Computed values

We ran LDA on Th6PaRu3 (P6_3mc) and found that its conventional cell volume is 494.8 Å³ and its number of atoms in the cell is 20.
We ran GGA-PBEsol on LaPdSnGe2 (P4mm) and found that its volume of the conventional unit cell is 214.0 Å³ and its number of atoms in the cell is 10.
When PrScGe (I4/mmm) is calculated with GGA-PBE, the conventional cell volume is 304.4 Å³, the number of atoms in the cell is 12 and the volume per atom is 25.37 Å³.
When FeCr2O4 (Fd-3m) is calculated with rVV10, the unit cell volume (56 atoms) is 595.8 Å³.
When Hg3ZnSe4 (I-42m) is calculated with r2SCAN+rVV10, the unit-cell volume is 435.2 Å³, the number of formula units Z is 2 and the volume per atom is 27.20 Å³.
When HfCuAg2 (P4mm) is calculated with r²SCAN, the unit cell volume (20 atoms) is 340.8 Å³.
When Rb6GeF12 (R-3) is calculated with r²SCAN, the volume of the unit cell (hexagonal axes) is 1209 Å³, the number of formula units Z is 3 and the volume per atom is 21.21 Å³.
When zinc-blende SnC (F-43m) is calculated with GGA-PBEsol, the unit cell volume (Z = 4) is 127.6 Å³ and the volume per atom is 15.95 Å³.
When BaSr15Ge16O48 (Fm-3m) is calculated with r2SCANh, the unit cell volume is 3504 Å³ and the number of atoms in the cell is 320.
We ran PET-OMat-S (machine-learned potential) on CrPdOSe (Pm) (remark: doubtful: it relaxed to a cell whose proportions differ from the given one's by over 8%) and found that its cell volume V is 63.95 Å³ and its number of formula units Z is 1.
We ran r²SCAN on AuGa (P21/m) and found that its unit cell volume is 213.1 Å³, its number of atoms in the cell is 12 and its volume per atom is 17.76 Å³.
We ran r²SCAN on RuCuIr2 (Fm-3m) and found that its unit-cell volume is 224.1 Å³ and its number of formula units Z is 4.
When C12H8AgN5O3 (C2) is calculated with r2SCAN+D3(BJ), the volume of the unit cell (58 atoms) is 617.9 Å³.
We ran Tersoff (force field) on α-quartz SiO2 and found that its conventional cell volume (Z = 3) is 123.6 Å³ and its volume per atom is 13.74 Å³.
When L12 TiNi3 is calculated with EAM (force field), the volume of the conventional unit cell (Z = 1) is 48.80 Å³ and the volume per atom is 12.20 Å³.
When Ag2Cd2P3S9 (C2) is calculated with HSE, the conventional cell volume (Z = 4) is 1555 Å³ and the volume per atom is 24.29 Å³.
When Sr2RuNbO6 (P6_3/mmc) is calculated with r²SCAN, the volume of the unit cell is 513.2 Å³ and the number of formula units Z is 4.
We ran GGA-PBEsol on Al2O3 (P3_121) and found that its unit-cell volume is 184.0 Å³ and its number of atoms in the cell is 15.
When CsCO (I4/mmm) is calculated with MACE-MPA-0 (machine-learned potential), the unit cell volume (12 atoms) is 264.7 Å³ and the volume per atom is 22.06 Å³.
When HfTaS2Te2 (P2/m) is calculated with PBE+D3(BJ), the cell volume (Z = 1) is 140.2 Å³.
When KGaSnSe4 (I222) is calculated with AM05, the unit cell volume is 459.2 Å³ and the number of atoms in the cell is 14.
When MgZnLa2Sn2 (Immm) is calculated with r2SCAN+SOC, the unit cell volume (12 atoms) is 331.6 Å³.
We ran r²SCAN on ScHf2N2S2 (R-3m) and found that its unit cell volume (hexagonal axes, Z = 3) is 323.8 Å³.
We ran GFN1-xTB (tight binding) on B4P2NSb (P-4m2) and found that its cell volume (Z = 1) is 91.66 Å³.